Computed values

compound & symmetry & case & method & remark & result \\
\hline
Ba6Nb2O11 & P1 & - & r2SCAN meta-GGA & - & n(Ba 5p) per atom summed over filled states 5.9; occupied Ba 5p band center relative to the valence band maximum -10.73 eV; n(Nb 4d) per atom summed over filled states 2.6; occupied Nb 4d band center relative to the valence band maximum -3.00 eV; n(O 2p) per atom summed over filled states 5.2; occupied O 2p band center relative to the valence band maximum -1.55 eV \\
HgV2(P2O7)2 & P-1 & - & r2SCAN+U & - & NV (300 K) 8.6e+20 per cm³; splitting between the top valence band and the next same-spin band 0.04 eV; energy distance to the opposite-spin VBM 1.97 eV \\
V-Cu compound VCu3 & Pm-3m & fixed VIr3 cell & optB88-vdW & - & min. optical phonon freq. at Γ (imag. as negative) 119.4 cm⁻¹ \\
Ba2CoB2O6 & C2/m & - & r2SCAN meta-GGA & not the ground state & computed band-gap energy 1.48 eV \\
Bi2Mo2O7(TeO3)2 & P-1 & - & r2SCAN meta-GGA & - & Bader partial charge averaged over Bi sites 2.13 e; Bader partial charge averaged over Mo sites 2.80 e; Bader partial charge averaged over Te sites 2.40 e; Bader partial charge averaged over O sites -1.13 e \\
LiMnAs & P4/nmm & (001) surface & r2SCAN+rVV10 & - & surface energy per unit area 0.50 J m-2 \\
scheelite-type BaWO4 & - & +2% biaxial strain parallel to (100) & r2SCAN meta-GGA & - & strain energy 2.780 meV atom⁻¹; mean in-plane stress (negative in compression) 1.480 GPa \\
Cu2AlBSe4 & I-4 & - & r2SCAN shifted to the HSE06 gap & - & static index of refraction (electronic only) 2.66; ε∞ 7.09; index of refraction n for 589 nm light 2.86; long-wavelength birefringence 0.012; birefringence value (Δn) at λ = 589 nm 0.007; E_onset (direct absorption, α = 1/μm) 2.79 eV \\
BaCu2O2 (barium copper oxide) & I4_1/amd & neutral O monovacancy & r2SCAN meta-GGA & - & change in total supercell magnetisation on introducing a vacancy 0.00 μ_B \\
RbHgAlF6 (rubidium mercury aluminum fluoride) & P312 & - & HISS+SOC & - & C33 29.39 GPa; C44 11.39 GPa; Voigt-Reuss-Hill Poisson ratio ν_VRH 0.337; longitudinal sound speed in the polycrystalline material 3.326 km s⁻¹; isotropic aggregate VS 1.650 km s⁻¹; elastic Debye temperature θD 211.7 K \\
EuPuN2 (europium plutonium nitride) & R-3m & - & HSE06 hybrid DFT & - & computed spin-resolved band gap (one channel) 2.29 eV \\
Li8Nb2O9 & P-1 & Mg on Li's site, site 2i at 0.29 0.63 0.05 & HSE06 hybrid DFT & further charges may be stable & (0/+1) thermodynamic transition level above the valence band edge 4.40 eV; (0/+1) thermodynamic transition level below the conduction band edge 0.54 eV \\